{"formula": "CoNi2", "sg": "P-3m1", "xc": "DFT-r2SCAN", "conventional cell volume (Z = 1) [Å³]": 31.70}
{"formula": "MgZn3S4", "sg": "P3m1", "xc": "DFT-PBEsol", "conventional cell volume [Å³]": 160.1, "number of formula units Z": 1, "volume per atom [Å³]": 20.01}
{"formula": "Ta3Cr2Mn", "sg": "Cmmm", "xc": "DFT-PBEsol", "conventional cell volume [Å³]": 170.3, "number of atoms in the cell": 12, "volume per atom [Å³]": 14.19}
{"formula": "NbNi4", "sg": "Imma", "xc": "DFT-r2SCAN", "conventional cell volume (Z = 4) [Å³]": 235.6, "volume per atom [Å³]": 11.78}
{"formula": "SiSn", "sg": "P6_3/mmc", "xc": "DFT-PBE", "conventional cell volume [Å³]": 91.49, "number of formula units Z": 2, "volume per atom [Å³]": 22.87}
{"formula": "KNa2ScAl2V8Si14O46", "sg": "P1", "xc": "r2SCAN+U+rVV10", "conventional cell volume [Å³]": 1271, "number of atoms in the cell": 74}
{"formula": "Cu2SnBi", "sg": "P3m1", "xc": "DFT-PBEsol", "conventional cell volume (16 atoms) [Å³]": 313.7, "volume per atom [Å³]": 19.61}
{"formula": "B11 TiAg", "xc": "DFT-r2SCAN", "conventional cell volume [Å³]": 68.52, "number of formula units Z": 2, "volume per atom [Å³]": 17.13}
{"formula": "C6H14Fe2N4O4S2", "sg": "P-1", "xc": "r2SCAN+rVV10", "conventional cell volume [Å³]": 328.0, "number of formula units Z": 1}
{"formula": "PdSi", "sg": "P213", "xc": "DFT-PBEsol", "conventional cell volume [Å³]": 112.6, "number of formula units Z": 4}
{"formula": "PdPt2Ga2", "sg": "C2/m", "xc": "DFT-r2SCAN", "conventional cell volume (Z = 2) [Å³]": 158.9}
{"formula": "Sc3SbTe", "sg": "Pnma", "xc": "DFT-PBEsol", "conventional cell volume [Å³]": 466.8, "number of atoms in the cell": 20, "volume per atom [Å³]": 23.34}